DFT results

Compound & Space group & Method & Result \\
\hline
AgSbOTe & #156 & PBEsol & volume of the unit cell 253.2 Å³; number of formula units Z 3 \\
TiSn$_2$Pt$_2$Se$_{10}$ & #156 & rev-vdW-DF2 & volume of the unit cell (Z = 1) 346.7 Å³ \\
3R-NbS2 & R3m & r2SCAN+rVV10 & volume of the unit cell (hexagonal axes) 177.7 Å³; number of atoms in the cell 9; volume per atom 19.74 Å³ \\
greenockite (CdS) & - & PBEsol & volume of the unit cell 99.29 Å³; number of formula units Z 2 \\
Mn$_2$GeO$_5$ & #15 & r2SCAN+U+rVV10 & volume of the unit cell 319.4 Å³; number of formula units Z 4 \\
Hf3Ru2CoAs3 & Amm2 & MACE-MPA-0 (machine-learned potential) & volume of the unit cell (18 atoms) 285.7 Å³ \\
Sr4La4Sb3As & Amm2 & MACE-MPA-0 (machine-learned potential) & volume of the unit cell 811.7 Å³; number of formula units Z 2 \\
V$_4$MoAl & #123 & HSE06 & volume of the unit cell 82.32 Å³; number of atoms in the cell 6 \\
PbAg2C2O6 & P-3 & rev-vdW-DF2 & volume of the unit cell 160.4 Å³; number of atoms in the cell 11 \\
Si3P4 & Fd-3m & r2SCAN+rVV10 & volume of the unit cell (Z = 8) 950.3 Å³; volume per atom 16.97 Å³ \\
CaLaGaPb & #38 & PET-OMat-S (machine-learned potential) & volume of the unit cell 245.1 Å³; number of atoms in the cell 8 \\
δ-TiH$_2$ & - & PBEsol & volume of the unit cell 83.79 Å³; number of atoms in the cell 12 \\
NiAl$_5$ & #164 & OFR2 & volume of the unit cell 87.77 Å³; number of formula units Z 1 \\
CaAgAu$_2$ & #63 & r2SCAN & volume of the unit cell (16 atoms) 323.8 Å³ \\
Ru$_2$IrCuAl$_2$ & #22 & PBEsol & volume of the unit cell 337.0 Å³; number of formula units Z 4 \\
GaVCGe & #160 & PBEsol & volume of the unit cell (hexagonal axes, Z = 3) 181.6 Å³ \\